Simulation summary

Y4SiN3 (space group P6_3/mmc) by r²SCAN → ε_2^inter(3 eV) 6.2, ε_2^inter(5 eV) 4.6
CdSb2O6 (space group P-31m) by r²SCAN → energy above the hull (EAH) 0.0 meV per atom, E_coh 4.12 eV per atom, crystallographic density D_x 6.49 g/cc, formation energy per atom including spin-orbit coupling -1.533 eV per atom
Ca2Mg5Si8O22F2 (space group C2/m) by r²SCAN → r.m.s. amplitude of vibration of calcium parallel to the a axis at 298 K 0.087 angstrom, rms displacement of Ca along the b axis at 298 K 0.077 angstrom, rms displacement of Ca along c at 298 K 0.085 angstrom, r.m.s. amplitude of vibration of magnesium parallel to the a axis at 298 K 0.076 angstrom, rms displacement of Mg along the b axis at 298 K 0.070 angstrom, rms displacement of Mg along c at 298 K 0.068 angstrom
BiCuMgS3 (space group P21/m) by r²SCAN → energy above the hull (EAH) 78 meV per atom, E_coh 3.51 eV per atom, crystallographic density D_x 5.43 g/cc, formation energy per atom including spin-orbit coupling -0.668 eV per atom
C6H16N6O6 (space group P2_1/c) by HSE → calculated direct band gap 4.47 eV, calculated band gap with SOC 4.22 eV
WCrSi2 (space group P4mm) by r²SCAN (remark: metallic, and in good metals electrons carry most of the heat) → B/G ratio 1.53, speed of longitudinal sound waves 6.91 km s⁻¹, transverse speed of sound 4.09 km s⁻¹, mean sound velocity v_m 4.53 km s⁻¹, Θ_D 576 K, minimum lattice thermal conductivity 1.5 W/(m·K)
YF3(111)/Pt(001) interface by r2SCAN+rVV10 (remark: this method failed a lab check: a work of adhesion's change between two substrates) → reversible work per unit area to separate the interface into two free surfaces 0.61 J m-2, work of adhesion (lesser of the work of separation and twice the metal surface energy) 0.61 J m-2, angle of contact 139 degrees
CdZn4Te4S (space group Imm2), vanadium atom occupying a Zn lattice site, site 4d at 0 0.41 0.05 by r2SCAN+rVV10 with HSE06 band edges (remark: further charges may be stable) → number of unpaired electrons per defect of charge +1 2, number of unpaired electrons per defect of charge 0 3
Fr2ZrS3 (space group Cmcm) by r2SCAN+rVV10 shifted to the HSE06 gap → refractive index along the a axis at 589 nm 2.17, refractive index for 589 nm light polarised parallel to the b-axis 2.22, index of refraction for c-polarized light (589 nm) 2.37
NaCu2ZrCl8 (space group P-1) by r2SCAN+U+rVV10 → volume 23.8 Å³ per atom
BaTe3(001) on top of BaHfN2(001) by r2SCAN+rVV10 → work per unit area to separate the interface into two free surfaces 0.650 J m-2, shortest film–substrate distance 2.07 angstrom, potential step due to the interface dipole 2.65 eV
Ca2Rh4SnGe3 (space group P-4m2), tin-119 Mössbauer spectra by r²SCAN → Sn Mössbauer isomer shift with respect to CaSnO3 or SnO2 1.66 mm/s, Mössbauer quadrupole splitting of tin 1.08 mm/s, zz component of the Sn electric-field-gradient tensor in its principal axis system -13.0 ×10²¹ V/m², EFG asymmetry (Sn) 0.00
pyrite-type OsS2 (space group Pa-3), (100) surface, ending in S over Os by r²SCAN → out-of-plane displacement of outer sulfur atoms (positive away from the slab centre) -0.03 angstrom
Nb3Tc4Ga2 (space group I4/mmm) by GGA-PBEsol → electron-phonon resistivity at 300 K 16.6 μΩ·cm
Li3Ni2Co2O8 (space group P-1) by r2SCAN+U → heat of formation -1.42 eV per atom
BaSrZnP2 (space group Cmc2_1) by GGA-PBEsol (remark: without LO-TO splitting) → highest-frequency Γ mode without LO–TO splitting 275 cm^-1